Calculated properties

Task: estimate the r2SCAN+U result for Na2CuHgF6 (P21/c).
Answer: magnetic moment 0.00 μB/formula unit

Q: What does DFT-PBEsol give for CaPtGe (P63/mmc)?
A: The magnetic moment is 0.00 μB/formula unit.

Task: estimate the DFT-r2SCAN result for CoIrNi4 (P-1).
Answer: magnetic moment 5.9 μB/formula unit

Task: estimate the rev-vdW-DF2 result for Br6Ca2Cd (R-3).
Answer: magnetic moment 0.00 μB/formula unit